DFT results

| Crystal | Symmetry | Functional | Result |
|---|---|---|---|
| SrRhCoSi2 | I-4m2 | PET-OMat-S (machine-learned potential) | unit-cell volume (Z = 2) 174.8 Å³ |
| GaPbIO6 | P312 | HSE06 | unit-cell volume 125.4 Å³; number of atoms in the cell 9 |
| LaY3O6 | R3 | r2SCAN | unit-cell volume (hexagonal axes, Z = 3) 456.0 Å³ |
| LiTaCo2H6 | Fm-3m | r2SCAN | unit-cell volume (40 atoms) 266.8 Å³ |
| CaSe·2H2O | P4mm | r2SCAN+rVV10 | unit-cell volume 87.84 Å³; number of formula units Z 1; volume per atom 10.98 Å³ |
| ZrTiSi2O8 | C222 | PBEsol | unit-cell volume 256.8 Å³; number of formula units Z 2 |
| Ag7Al3 | C2/m | r2SCAN | unit-cell volume (20 atoms) 330.5 Å³; volume per atom 16.52 Å³ |
| CdF2 | P3121 | r2SCAN | unit-cell volume (9 atoms) 116.5 Å³ |
| Sc3B3NH | R-3m | r2SCAN | unit-cell volume (hexagonal axes) 485.8 Å³; number of formula units Z 6; volume per atom 10.12 Å³ |
| L10 IrMn | - | PBE | unit-cell volume 26.50 Å³; number of formula units Z 1 |
| TaVGeC | P-6m2 | r2SCAN | unit-cell volume 103.9 Å³; number of atoms in the cell 8 |
| TiMnRhPb | F-43m | HSEsol | unit-cell volume (Z = 4) 237.9 Å³ |
| ordered CdSe0.75S0.25 | Cm | Stillinger-Weber (force field) | unit-cell volume 431.2 Å³; number of atoms in the cell 16 |
| Na5Cr3F14 | P21/c | r2SCAN+U | unit-cell volume (Z = 2) 541.2 Å³ |
| NbWMo2Se8 | Imm2 | GFN1-xTB (tight binding) | unit-cell volume 454.1 Å³; number of formula units Z 2 |
| HgCdSeTe | R3m | PBE | unit-cell volume (hexagonal axes, 12 atoms) 399.1 Å³ |
| Cs2Hg2S3 | C2/m | PET-OMAD-S (machine-learned potential) | unit-cell volume 433.0 Å³; number of formula units Z 2 |
| LaYCu2Si2 | P-3m1 | vdW-DF2 | unit-cell volume (Z = 1) 128.4 Å³; volume per atom 21.41 Å³ |
| K2GaAlO4 | I-4 | mBEEF | unit-cell volume 240.3 Å³; number of formula units Z 2 |
| Ca2Ni3GaSi4 | P-4m2 | r2SCAN | unit-cell volume 155.1 Å³; number of atoms in the cell 10 |
| Hf6TiN8 | Fm-3m | PBEsol | unit-cell volume (Z = 4) 700.2 Å³ |
| NiMn2O6 | P-31m | r2SCAN+U | unit-cell volume 85.14 Å³; number of atoms in the cell 9; volume per atom 9.460 Å³ |
| BaZn2V2O8 | R-3 | r2SCAN | unit-cell volume (hexagonal axes, Z = 3) 500.8 Å³ |
| CdCu2O3 | P3m1 | PET-OMat-S (machine-learned potential) | unit-cell volume 79.29 Å³; number of atoms in the cell 6 |
| Sc24In7GaS48 | R3 | r2SCANh | unit-cell volume (hexagonal axes) 5102 Å³; number of atoms in the cell 240 |
| VOs3B4 | Cmcm | PBE | unit-cell volume 332.8 Å³; number of atoms in the cell 32; volume per atom 10.40 Å³ |
| La2O2Te | I4/mmm | vdW-DF2 | unit-cell volume (10 atoms) 241.9 Å³; volume per atom 24.19 Å³ |
| Hf3ZrO8 | C2/m | PET-OMat-S (machine-learned potential) | unit-cell volume 307.0 Å³; number of formula units Z 2 |
| Mg2GaPN4 | Pmn21 | r2SCAN | unit-cell volume 175.5 Å³; number of formula units Z 2 |
| NaH | Fm-3m | PBEsol | unit-cell volume 110.0 Å³; number of atoms in the cell 8 |
| NaCl-type LaP | - | PBEsol | unit-cell volume 213.4 Å³; number of formula units Z 4 |
| Cs2NaNbS4 | I-42m | r2SCAN+rVV10 | unit-cell volume (16 atoms) 499.4 Å³ |